DFT results

DFT (r2SCAN) gives Li2ZnPtTi2O8 (P212121) a unit cell volume (56 atoms) of 591.9 Å³. DFT (r2SCAN) predicts that Br6CdLi2Sn (R3) has a unit cell volume (hexagonal axes, 30 atoms) of 830.8 Å³. DFT (r2SCAN) gives AsBiK5Rb (P-6m2) a conventional cell volume (Z = 1) of 342.5 Å³. DFT (r2SCAN) gives As3Ga3InP (Pm) a unit cell volume of 187.7 Å³, a number of formula units Z of 1 and a volume per atom of 23.46 Å³. MACE-MPA-0 (machine-learned potential) gives Cd2HfSnO6 (R3) a unit cell volume (hexagonal axes) of 387.5 Å³, a number of atoms in the cell of 30 and a volume per atom of 12.92 Å³. hybrid DFT (HSE06) predicts that As2KLaLi2 (C2/m) has a volume of the conventional unit cell (12 atoms) of 296.6 Å³. DFT (r2SCAN) gives Cl8Li4Ti3 (R3m) a unit cell volume (hexagonal axes) of 802.8 Å³, a number of formula units Z of 3 and a volume per atom of 17.84 Å³. DFT (r2SCAN) predicts that Ag2Ca (Fd-3m) has a conventional cell volume (Z = 8) of 530.9 Å³.